Simulation summary

Task: estimate the r2SCAN with HSE06 band edges result for Mo on As's site in Zn4O(AsO4)2 in P21/c (site 4e at 0.34 0.5 0.73) (remark: further charges may be stable).
Answer: charge-state transition level (1+/0) referenced to the VBM 3.00 eV and charge-state transition level (1+/0) under the CBM 0.80 eV

Task: estimate the DD-RSH-CAM result for H at an interstitial site in Ge1 O4 Ti1 in Cmmm (remark: further charges may be stable).
Answer: charge-state transition level (1+/0) referenced to the VBM 3.52 eV

Q: What does r2SCAN+rVV10 with HSE06 band edges give for Zr replacing Tb in BaTb$_2$S$_4$ (barium terbium sulfide) in Pnma (site 4c at 0.08 0.25 0.9) (remark: further charges may be stable; 4f levels left out)?
A: The charge-state transition level (1+/0) referenced to the VBM is 2.28 eV and the charge-state transition level (1+/0) under the CBM is 0.30 eV.

Q: What does HSE give for a Sr-site vacancy in As2 O8 Sr1 Zn2 in P2$_1$/c (remark: further charges may be stable)?
A: The charge-state transition level (2+/0) referenced to the VBM is 0.78 eV, the charge-state transition level (2+/0) under the CBM is 4.30 eV, the charge-state transition level (0/2-) referenced to the VBM is 1.50 eV and the charge-state transition level (0/2-) under the CBM is 3.57 eV.

Task: estimate the HSE result for Br replacing N in a-Si–N–O (40 at.% Si, 40 at.% N and 20 at.% O) (mean over sites) (remark: this method failed its lab check in oxides; a learned potential made the glass; the carrier often lies away from the defect).
Answer: charge-state transition level (2+/1+) referenced to the VBM 1.60 eV, charge-state transition level (2+/1+) under the CBM 3.08 eV, charge-state transition level (1+/0) referenced to the VBM 0.79 eV, charge-state transition level (1+/0) under the CBM 3.89 eV, charge-state transition level (0/1-) referenced to the VBM 3.68 eV and charge-state transition level (0/1-) under the CBM 1.01 eV

Q: What does r2SCAN with HSE06 band edges give for an As interstitial in ordered AlAs$_{0.5}$P$_{0.5}$ in P$\bar{4}$m2 (remark: further charges may be stable)?
A: The charge-state transition level (3+/1+) referenced to the VBM is 0.26 eV, the charge-state transition level (3+/1+) under the CBM is 1.66 eV, the charge-state transition level (0/1-) referenced to the VBM is 1.21 eV and the charge-state transition level (0/1-) under the CBM is 0.71 eV.

Task: estimate the DD-RSH-CAM result for As replacing Hf in monoclinic HfO$_2$ in P2$_1$/c.
Answer: charge-state transition level (1+/1-) referenced to the VBM 2.97 eV and charge-state transition level (1+/1-) under the CBM 3.89 eV

Q: What does HSE give for Pr replacing Mg in MgSnN$_2$ (magnesium tin nitride) in I$\bar{4}$2d (remark: 4f levels left out)?
A: The charge-state transition level (1+/0) referenced to the VBM is 2.15 eV and the charge-state transition level (1+/0) under the CBM is 0.03 eV.

Q: What does r2SCAN+rVV10 with HSE06 band edges give for Cl replacing O in Li$_2$HPO$_3$·H$_2$O in P2$_1$/c (site 4e at 0.26 0.14 0.25)?
A: The charge-state transition level (1+/1-) referenced to the VBM is 3.74 eV and the charge-state transition level (1+/1-) under the CBM is 4.17 eV.

Task: estimate the DD-RSH-CAM result for Ta at an interstitial site in alpha-Si$_3$N$_4$ (remark: further charges may be stable).
Answer: charge-state transition level (4+/3+) referenced to the VBM 0.31 eV, charge-state transition level (4+/3+) under the CBM 6.99 eV, charge-state transition level (3+/2+) referenced to the VBM 2.71 eV, charge-state transition level (3+/2+) under the CBM 4.58 eV, charge-state transition level (2+/1+) referenced to the VBM 3.44 eV and charge-state transition level (2+/1+) under the CBM 3.86 eV

Q: What does HSE give for interstitial H in Rb2WO4 in C2/m?
A: The charge-state transition level (1+/1-) referenced to the VBM is 4.33 eV and the charge-state transition level (1+/1-) under the CBM is 1.84 eV.

Task: estimate the r2SCAN with HSE06 band edges result for F replacing O in N2 O1 Zr2 in P1 (site 1a at 0.02 0.75 0.03).
Answer: charge-state transition level (1+/0) referenced to the VBM 2.64 eV and charge-state transition level (1+/0) under the CBM 0.01 eV

Q: What does HSE give for interstitial Ag in Ag3NbS4 in P-43m (remark: further charges may be stable)?
A: The charge-state transition level (1+/0) referenced to the VBM is 1.91 eV and the charge-state transition level (1+/0) under the CBM is 0.65 eV.

Task: estimate the DD-RSH-CAM result for antisite S on the Zn sublattice in cubic ZnIn$_2$S$_4$ in Fd$\bar{3}$m.
Answer: charge-state transition level (4+/3+) referenced to the VBM 0.25 eV, charge-state transition level (4+/3+) under the CBM 2.52 eV, charge-state transition level (3+/2+) referenced to the VBM 0.53 eV, charge-state transition level (3+/2+) under the CBM 2.24 eV, charge-state transition level (2+/1+) referenced to the VBM 0.77 eV and charge-state transition level (2+/1+) under the CBM 2.00 eV

Q: What does HSE give for Li replacing Zn in ordered ZnGe$_{0.5}$Si$_{0.5}$N$_2$ in P2$_1$ (site 2a at 0.08 0 0.37) (remark: further charges may be stable)?
A: The charge-state transition level (0/1-) referenced to the VBM is 0.63 eV and the charge-state transition level (0/1-) under the CBM is 3.53 eV.

Task: estimate the r2SCAN+rVV10 with HSE06 band edges result for Er vacancy in Er2MgSe4 in Fd-3m (remark: further charges may be stable; 4f levels left out).
Answer: charge-state transition level (3+/2+) referenced to the VBM 0.23 eV, charge-state transition level (3+/2+) under the CBM 1.95 eV, charge-state transition level (2+/1+) referenced to the VBM 0.46 eV, charge-state transition level (2+/1+) under the CBM 1.72 eV, charge-state transition level (1+/2-) referenced to the VBM 0.86 eV and charge-state transition level (1+/2-) under the CBM 1.32 eV